Calculated properties

Na2TiCrS4 in P2/m; GGA-PBEsol (remark: doubtful); unit cell volume (Z = 1) 138.8 Å³
ordered In0.5Al0.5SbN2 in P-4m2; MACE-MPA-0 (machine-learned potential); unit cell volume (8 atoms) 129.7 Å³
Ta2BeNb3 in R-3m; r2SCAN meta-GGA; unit cell volume (hexagonal axes, 18 atoms) 304.2 Å³; volume per atom 16.90 Å³
ThSbN in P4/nmm; r2SCAN+rVV10; unit cell volume 140.2 Å³; number of atoms in the cell 6
Y2OSeTe in R3m; PBE+D3(BJ); unit cell volume (hexagonal axes, 15 atoms) 336.0 Å³
Heusler LiPd2Si; PET-OMAD-S (machine-learned potential); unit cell volume (Z = 4) 201.9 Å³
YAgTe2 in P-421m; r2SCAN meta-GGA; unit cell volume (Z = 2) 239.4 Å³
Mg3Hg2Se5 in R3m; r2SCAN meta-GGA; unit cell volume (hexagonal axes) 826.9 Å³; number of atoms in the cell 30
CaMg5Se6 in P31m; PET-MAD-S 1.6 (machine-learned potential); unit cell volume (Z = 1) 331.8 Å³; volume per atom 27.65 Å³
CsIF in I4/mmm; CHGNet 0.3.0+D3(BJ) (machine-learned potential) (remark: doubtful: it relaxed to a cell whose proportions differ from the given one's by over 8%); unit cell volume 411.0 Å³; number of formula units Z 4; volume per atom 34.25 Å³
hawleyite (CdS); r2SCAN meta-GGA; unit cell volume (8 atoms) 202.5 Å³; volume per atom 25.31 Å³
CsMgAlF6 in Imma; r2SCAN meta-GGA; unit cell volume (36 atoms) 508.0 Å³
CdZnS2 in P3m1; PET-MAD-S 1.6+D3(BJ) (machine-learned potential); unit cell volume 88.06 Å³; number of formula units Z 1; volume per atom 22.02 Å³
chalcopyrite CuAlTe2; PBE+D3; unit cell volume (16 atoms) 434.6 Å³
SnSiO3 in Cm; SevenNet-l3i5 (machine-learned potential); unit cell volume 274.8 Å³; number of atoms in the cell 20; volume per atom 13.74 Å³
Y7Pt2Se2 in Imm2; r2SCAN+rVV10; unit cell volume 555.9 Å³; number of formula units Z 2
RhIrNi2Al4 in Pmm2; BLYP; unit cell volume (8 atoms) 108.6 Å³
SrZrO3 in Imma; r2SCAN meta-GGA; unit cell volume (20 atoms) 278.4 Å³
Ba5Ga5Bi in P-6m2; r2SCAN meta-GGA; unit cell volume (Z = 1) 345.7 Å³; volume per atom 31.43 Å³
ordered TiGe0.5Si1.5 in C2; DFT-LDA; unit cell volume 168.1 Å³; number of atoms in the cell 12
Mg2SSe in P-4m2; MS2; unit cell volume 97.02 Å³; number of atoms in the cell 4; volume per atom 24.26 Å³
HfPdNiAl in F-43m; r2SCAN meta-GGA; unit cell volume (Z = 4) 240.9 Å³; volume per atom 15.06 Å³
La3Ni4Ga4 in I-43m; r2SCAN meta-GGA; unit cell volume (22 atoms) 416.7 Å³
WTe2I in Pmmn; r2SCAN+rVV10; unit cell volume 475.4 Å³; number of atoms in the cell 16; volume per atom 29.71 Å³